Computed values

- SrAg2SnSeS3 (P1): r2SCAN+rVV10 highest lattice vibrational frequency 370 cm^-1, highest zone-center longitudinal optical phonon frequency 370 cm^-1, phonon band centre 147 cm^-1, equivalent Debye temperature for the first phonon frequency moment 283 K, widest gap in the phonon density of states 64 cm^-1, vibrational energy at 0 K 27.4 meV/atom
- Sn4P3 (R-3m): DFT-r2SCAN highest lattice vibrational frequency 255 cm^-1, phonon band centre 146 cm^-1, equivalent Debye temperature for the first phonon frequency moment 280 K, widest gap in the phonon density of states 16 cm^-1, vibrational energy at 0 K 27.2 meV/atom, specific heat capacity at constant volume cV (T = 298 K) 0.293 J/g·K
- B1 TaC: DFT-r2SCAN highest lattice vibrational frequency 676 cm^-1, phonon band centre 370 cm^-1, equivalent Debye temperature for the first phonon frequency moment 711 K, widest gap in the phonon density of states 368 cm^-1, vibrational energy at 0 K 68.9 meV/atom, specific heat capacity at constant volume cV (T = 298 K) 0.191 J/g·K [experimental value: Debye temperature 572 K (NaCl type, from elastic constants)]
- MnRuSe2 (P-4m2): r2SCAN+rVV10 highest lattice vibrational frequency 289 cm^-1, phonon band centre 172 cm^-1, equivalent Debye temperature for the first phonon frequency moment 329 K, widest gap in the phonon density of states 28 cm^-1, vibrational energy at 0 K 31.9 meV/atom, specific heat capacity at constant volume cV (T = 298 K) 0.297 J/g·K
- TlPt2Se3 (P-3m1): DFT-r2SCAN highest lattice vibrational frequency 224 cm^-1, highest zone-center longitudinal optical phonon frequency 224 cm^-1, phonon band centre 137 cm^-1, equivalent Debye temperature for the first phonon frequency moment 263 K, widest gap in the phonon density of states 7 cm^-1, vibrational energy at 0 K 25.5 meV/atom
- GdY3O6 (C2): DFT-r2SCAN highest lattice vibrational frequency 604 cm^-1, highest zone-center longitudinal optical phonon frequency 600 cm^-1, phonon band centre 312 cm^-1, equivalent Debye temperature for the first phonon frequency moment 598 K, widest gap in the phonon density of states 34 cm^-1, vibrational energy at 0 K 58.0 meV/atom
- YF3 (P63/m): DFT-r2SCAN highest lattice vibrational frequency 483 cm^-1, highest zone-center longitudinal optical phonon frequency 483 cm^-1, phonon band centre 281 cm^-1, equivalent Debye temperature for the first phonon frequency moment 538 K, widest gap in the phonon density of states 30 cm^-1, vibrational energy at 0 K 52.2 meV/atom
- La₃Bi₅O₁₂ (I-43m, #217): DFT-r2SCAN highest lattice vibrational frequency 646 cm^-1, highest zone-center longitudinal optical phonon frequency 631 cm^-1, phonon band centre 266 cm^-1, equivalent Debye temperature for the first phonon frequency moment 510 K, widest gap in the phonon density of states 16 cm^-1, vibrational energy at 0 K 49.4 meV/atom